Computed values

mBEEF predicts that Ba2ZnGa [P4/mmm] has an electronic DOS in a window of about ±0.2 eV centered on the Fermi energy of 0.751 states/eV per atom and a Fermi velocity averaged over the Fermi surface of 4.098 10⁵ m/s.

SCAN predicts that ZrCu₂Sn [P6₃/mmc, #194] has an electronic DOS in a window of about ±0.2 eV centered on the Fermi energy of 0.199 states/eV per atom.

r2SCAN+D3(BJ) predicts that rock-salt AlP [Fm-3m] has an electronic DOS in a window of about ±0.2 eV centered on the Fermi energy of 0.279 states/eV per atom, a Fermi velocity averaged over the Fermi surface of 6.471 10⁵ m/s and a total energy per atom referenced to the zinc-blende (B3) structure of 333.6 meV atom⁻¹.

r2SCAN+D3(BJ)-ATM gives VTiSiC₃ [P3m1, #156] (pressure: 3 GPa) an electronic DOS in a window of about ±0.2 eV centered on the Fermi energy of 0.392 states/eV per atom.

optB88-vdW gives Mo₃Ir [P2/m, #10] an electronic DOS in a window of about ±0.2 eV centered on the Fermi energy of 0.975 states/eV per atom and a Fermi velocity averaged over the Fermi surface of 4.194 10⁵ m/s.

PBEsol+SOC gives FeRh₃Al₂ [P4/mmm, #123] (+3% strain along the [100] axis, no transverse cell relaxation) an electronic DOS in a window of about ±0.2 eV centered on the Fermi energy of 0.571 states/eV per atom, a maximum local spin moment of 3.167 μB and a magnitude of the largest atomic orbital magnetic moment of 0.068 μB.

DFT-r2SCAN gives PtPd₄Cu₄(1 1 0) [I4/mmm, #139] (d_slab = 11.4 Å) an electronic DOS in a window of about ±0.2 eV centered on the Fermi energy of 0.745 states/eV per atom.

DFT-PBEsol gives PdCoFe4 [P4/mmm] an electronic DOS in a window of about ±0.2 eV centered on the Fermi energy of 0.816 states/eV per atom, a degree of spin polarisation around E_F of -59.65 %, a maximum local spin moment of 2.721 μB, a magneto-crystalline anisotropy energy per atom (positive values indicate an easy axis) of 0.055 meV atom⁻¹, an E_MCA/V (easy axis positive) of 0.747 MJ/m³ and an orbital moment of the most magnetic element of 0.064 μB.

DFT-r2SCAN gives Sc2PtGa3 [P3m1] an electronic DOS in a window of about ±0.2 eV centered on the Fermi energy of 0.524 states/eV per atom.

WC predicts that Hf₄CN₃ [Cmmm, #65] (using the Ti₄CN₃ cell parameters) has an electronic DOS in a window of about ±0.2 eV centered on the Fermi energy of 0.224 states/eV per atom.

DFT-r2SCAN predicts that ZrWAg [P4/nmm, #129] has an electronic DOS in a window of about ±0.2 eV centered on the Fermi energy of 0.559 states/eV per atom, an unscreened plasma energy averaged over polarisation directions of 4.264 eV, an intraband plasma frequency ω_p (E ∥ ab) of 4.525 eV, a bare c-axis plasma frequency ω_p,c of 3.688 eV, a direction-averaged ρλ of 14.17 10⁻¹⁶ Ω m² and a (ρλ)_ab of 13.25 10⁻¹⁶ Ω m².

SCAN predicts that WC-type ZrTe has an electronic DOS in a window of about ±0.2 eV centered on the Fermi energy of 0.145 states/eV per atom.

r2SCAN+SOC predicts that Ba₃SrPt₃(0001) [R-3, #148] (d_slab = 12.0 Å) has an electronic DOS in a window of about ±0.2 eV centered on the Fermi energy of 0.509 states/eV per atom.

DFT-PBEsol predicts that MnCo₂Al [Fm-3m, #225] has an electronic DOS in a window of about ±0.2 eV centered on the Fermi energy of 0.520 states/eV per atom, a Fermi velocity averaged over the Fermi surface of 1.632 10⁵ m/s, a degree of spin polarisation around E_F of 84.78 % and a maximum local spin moment of 2.589 μB.

r2SCAN-L predicts that cubic perovskite BaCrO₃ [Pm-3m, #221] (remark: not the ground state) has an electronic DOS in a window of about ±0.2 eV centered on the Fermi energy of 0.724 states/eV per atom, a degree of spin polarisation around E_F of 100 % and a maximum local spin moment of 1.966 μB.

DFT-r2SCAN gives MnCo₂Sn₃ [Cmmm, #65] an electronic DOS in a window of about ±0.2 eV centered on the Fermi energy of 0.608 states/eV per atom, a degree of spin polarisation around E_F of -6.36 % and a maximum local spin moment of 3.449 μB.

DFT-HSE06 predicts that Mo₂SnC [R3m, #160] has an electronic DOS in a window of about ±0.2 eV centered on the Fermi energy of 0.544 states/eV per atom and a Fermi velocity averaged over the Fermi surface of 4.876 10⁵ m/s.

DFT-r2SCAN predicts that Si₇C [Amm2, #38] ((010) biaxial strain, ε = -1%) has an electronic DOS in a window of about ±0.2 eV centered on the Fermi energy of 0.067 states/eV per atom, an energy relative to the unstrained structure of 2.535 meV atom⁻¹ and a mean biaxial stress (tension positive) of -2.267 GPa.

DFT-HSE06 predicts that RhNiCuGa [F-43m, #216] has an electronic DOS in a window of about ±0.2 eV centered on the Fermi energy of 0.199 states/eV per atom and a Fermi velocity averaged over the Fermi surface of 8.259 10⁵ m/s.

DFT-PBEsol gives Ba2Zn2GeSn [P-6m2] (+3% uniaxial strain along [0001], other dimensions held) an electronic DOS in a window of about ±0.2 eV centered on the Fermi energy of 0.343 states/eV per atom and an axial stress under uniaxial loading (tensile positive) of 1.893 GPa.

SCAN gives Zr6Ga2Al [P-62m] an electronic DOS in a window of about ±0.2 eV centered on the Fermi energy of 1.145 states/eV per atom.

DFT-r2SCAN predicts that HfTiSi [Ima2, #46] has an electronic DOS in a window of about ±0.2 eV centered on the Fermi energy of 0.409 states/eV per atom, an unscreened plasma energy averaged over polarisation directions of 3.225 eV, a direction-averaged ρλ of 20.58 10⁻¹⁶ Ω m² and an energy relative to the P-62m phase of 76.30 meV atom⁻¹.

vdW-DF-C09 predicts that LaAg₃Zn₂(10-10) [P6₃/mmc, #194] (d_slab = 3.9 Å) has an electronic DOS in a window of about ±0.2 eV centered on the Fermi energy of 0.602 states/eV per atom.

DFT-r2SCAN gives Ag7Ni [C2/m] an electronic DOS in a window of about ±0.2 eV centered on the Fermi energy of 0.383 states/eV per atom, an isotropic shear modulus μ (Hill approximation) of 30.56 GPa, a Hill-averaged Young's modulus of 84.01 GPa, a Voigt-Reuss-Hill Poisson ratio ν_VRH of 0.374, an isotropic aggregate V_P of 3.845 km/s and a polycrystalline transverse sound velocity of 1.722 km/s.